Simulation summary

* ordered Ta0.5Nb0.5Zn2Tl (space group P4/mmm, no. 123), -0.5% isotropic strain within the (110) plane: r²SCAN lattice strain Δd/d_0 of the (110) planes 0.369 %
* Pb3SrBr8 (space group R-3m, no. 166): r²SCAN+rVV10 exfoliation energy per unit area 10.6 meV Å⁻², layer exfoliation energy (ΔE_exf) 62 meV per atom, monolayer ionization energy 7.26 eV
* w-BN (space group P63mc), interstitial Cu, in the growth that favours it most: r²SCAN with HSE06 band edges defect formation energy at mid-gap 13.74 eV
* Al2Ga9Mg (space group P4/mmm, no. 123): r²SCAN ω_p 9.69 eV, square root of the mean-square Fermi velocity 13.0 ×10⁵ m/s, ρ·λ 7.21 ×10⁻¹⁶ Ω m², smallest principal plasma frequency 9.12 eV, largest principal plasma frequency 9.97 eV, resistivity–mean free path product along the best axis 6.79 ×10⁻¹⁶ Ω m²
* MgSe/AlSb interface, pseudomorphic on GaAs0.125Sb0.875(110): HSE06 + spin-orbit coupling valence-band offset (MgSe minus AlSb) -2.39 eV, theoretical energy gap of MgSe 3.31 eV, theoretical energy gap of AlSb 1.25 eV
* Rh5La2As2 (space group P4/mmm, no. 123): r²SCAN mean Bader charge on lanthanum atoms 1.55 e, mean Bader charge on rhodium atoms -0.53 e, mean Bader charge on arsenic atoms -0.23 e
* Sc4InAl (space group P-6m2), +1.5% shear strain between [0001] and [1-100]: LDA (VWN) theoretical band-gap energy 0.00 eV
* AlYSi, film, in (110) orientation,, ~7 Å thick, indexed on the ordered crystal's axes, outermost Al replaced by Cd: GGA-PBEsol WF 3.94 eV
* Y4Ba3O9 (space group R32, no. 155): r²SCAN Raman shift of the strongest line 319 1/cm, % of total integrated Raman intensity in the dominant peak 19, Raman scattering efficiency of the most intense mode 52 ×10⁻⁹ per cm per sr, Raman scattering efficiency integrated over the whole spectrum 270 ×10⁻⁹ per cm per sr, isotropic average of the electronic dielectric tensor 3.90
* pyrite-type PtSb2: r²SCAN net magnetization 0.00 μ_B/atom
* Al2GaMgBa (space group Imm2, no. 44): r²SCAN C44 49.4 GPa, C55 51.3 GPa, C66 38.6 GPa
* Sc2S (space group P4/nmm): MACE-MPA-0 (machine-learned potential) lowest zone-center optical phonon frequency (negative if imaginary) 94.52 1/cm
* I4/mmm TiGa3(001) on Fm-3m Au(100), fit 2: r²SCAN+rVV10 work of interfacial separation 2.94 J/m^2, d_min (film–substrate) 2.58 angstrom, contact potential difference V_CPD -0.776 eV
* Zn4Ni5W (space group P4/mmm, no. 123): r²SCAN interband ε_2 at 0.5 eV 83, interband ε_2 at 0.75 eV 69, interband ε_2 at 1 eV 32, interband ε_2 at 1.25 eV 27, interband ε_2 at 1.5 eV 23, interband ε_2 at 2 eV 18
* VCaO3 (space group C2/m, no. 12), (11-1)-oriented surface, CaO-terminated, with O beneath and, on the other side, O-terminated, with V and O beneath: r²SCAN γ_avg 1.22 J/m^2, mean direction-averaged surface stress (tensile positive) -2.7 N/m
* Nb3FeS6 (space group P6322, no. 182), (10-10)-oriented surface, FeNb2S4-terminated, with FeNb2S4 beneath and, on the other side, Nb2S4-terminated, with FeNb2S4 beneath: r²SCAN γ_avg 1.42 J/m^2, mean direction-averaged surface stress (tensile positive) 0.1 N/m